Calculations on Zn₂LaAsN in #63 with DFT (r2SCAN) yield a dip position in the reflection spectrum of 560 nm and a reflectance at the local minimum of the reflection spectrum of 37 %.

Calculations on UScTc2 in P4/mmm with DFT (r2SCAN) yield a dip position in the reflection spectrum of 440 nm and a reflectance at the local minimum of the reflection spectrum of 56 %.